Crystal & Symmetry & Theory & Unit-cell volume [Å³] & Number of formula units Z \\
\hline
Ga$_{4}$Au$_{2}$AgCuO$_{8}$ & No. 12 & PBE0+SOC & 376.3 & 2 \\